Simulation summary

| Crystal | Symmetry | Case | Method | Result | expt. |
|---|---|---|---|---|---|
| orthorhombic NbNiTe2 | Pmna | - | r2SCAN | net moment 0.00 μB per atom | - |
| wurtzite zinc sulfide | - | input structure: wurtzite (B4) | rVV10 | computed smallest direct gap 2.051 eV | band gap 3.91 eV (2H, 2 K, gap at Gamma) |